Simulation summary

## orthorhombic TaV₃Ir₂Co₄ (#38)
r2SCAN results
theoretical density: 12.64 g/cm³
mean nearest-neighbor separation: 2.374 angstrom
unit cell dimension a: 2.847 angstrom
b-axis lattice constant: 9.327 angstrom
unit cell dimension c: 9.438 angstrom
Ta–neighbour distance averaged over the 6 closest atoms: 2.519 angstrom

## tetragonal Mg₅Rh₄Cu (#123)
r2SCAN results
bulk elastic modulus: 115 GPa

## orthorhombic ZnInNO (#29), neutral In-on-Zn antisite defect, 32-atom cell
PBEsol results
theoretical E_LUMO − E_HOMO: 0.000 eV

## ordered Hf₀.₅Zr₀.₅O₂ (#7), La-Y pair (La(Hf)–Y(Hf)), an ordered alloy
r2SCAN results
pairing energy (positive if bound) for La(Hf)[0] + Y(Hf)[0] → (La(Hf)–Y(Hf))[0]: 0.34 eV
pairing energy (positive if bound) for La(Hf)[-1] + Y(Hf)[-1] → (La(Hf)–Y(Hf))[-2]: -0.19 eV